Calculations on AlTl₂KF₆ (Fm-3m) with DFT-r2SCAN yield an energy above hull of 0.0 meV/atom, a cohesive energy of 4.36 eV/atom, a density of 6.03 g/cm³ and a formation energy with spin-orbit coupling of -2.934 eV/atom.
Calculations on Cu3AuAl2 (C2/m) with DFT-r2SCAN yield a states at Fermi level with spin-orbit coupling of 0.22 per eV per atom.
Calculations on GaPt₄Ca₂Ge₃ (P-4m2) with DFT-r2SCAN yield a field gradient Vzz (Ca) of 1.13 ×10²¹ V/m², a field gradient's asymmetry (Ca) of 0.30, a quadrupole coupling size (Ca) of 1.11 MHz, a highest NQR line (Ca) of 0.236 MHz, a field gradient Vzz (Ga) of -4.09 ×10²¹ V/m² and a field gradient's asymmetry (Ga) of 0.00.
With DFT-PBEsol, we obtain for MnV₄ (I4/m) an elastic constant C33 of 361.9 GPa, an elastic constant C44 of 44.37 GPa, a Poisson's ratio (Hill average) of 0.373, a longitudinal speed of sound in a polycrystal of 6.564 km/s, a transverse speed of sound in a polycrystal of 2.953 km/s and an elastic Debye temperature of 429.8 K.
With DFT-r2SCAN, we obtain for Cr₂Tb₂C₃(001) surface (C2/m) a work function of 2.5 eV.
Calculations on RhRaLiF₆ (P312) with DFT-r2SCAN yield a volume of 16 Å³ per atom.
With sX-LDA, we obtain for a (001) film of RbAgS3 (about 10 Å thick (on the ordered crystal's own axes), with Te for the outermost S) an ionization energy of 5.4 eV.
Calculations on HfCrRh14 (P4/mmm) with DFT-r2SCAN yield a volume of 14 Å³ per atom.